Calculated properties

crystal  space group  method  result
BN  Fmm2  DFT (LDA)  cell volume V 69.95 Å³; number of atoms in the cell 8
Lu2NbO5(OH)  Pc  DFT-r2SCAN  cell volume V (20 atoms) 227.4 Å³
tetragonal Al3 Ni2 Ta1  No. 123  DFT-r2SCAN  unit cell volume 79.71 Å³; number of atoms in the cell 6
hexagonal Mo2 N3 Ta1  No. 194  DFT-PBEsol  conventional cell volume (12 atoms) 121.0 Å³
rhombohedral N1 Y2  No. 166  DFT-PBEsol  unit cell volume (hexagonal axes, 9 atoms) 182.6 Å³
tetragonal Cd1 Pb4 S5  No. 139  DFT-r2SCAN  unit cell volume 515.1 Å³; number of atoms in the cell 20
tetragonal Au1 Rh2 Zr1  No. 123  rev-vdW-DF2  cell volume 64.59 Å³; number of atoms in the cell 4
orthorhombic Cd1 Hg4 S3 Se1 Te1  No. 21  Stillinger-Weber (force field)  conventional cell volume 1086 Å³; number of formula units Z 4; volume per atom 27.15 Å³
tetragonal Al1 Ba1 Mg1  No. 139  DFT-r2SCAN  unit cell volume 384.2 Å³; number of atoms in the cell 12
rhombohedral S2 Sb3  No. 166  DFT (LDA)  unit-cell volume (hexagonal axes) 366.8 Å³; number of atoms in the cell 15
orthorhombic B4 Sc1 Ta2  No. 71  DFT-PBE  volume of the unit cell 149.7 Å³; number of formula units Z 2; volume per atom 10.69 Å³
tetragonal Ag2 Ni1 W3  No. 123  HSE03  cell volume (Z = 1) 90.78 Å³; volume per atom 15.13 Å³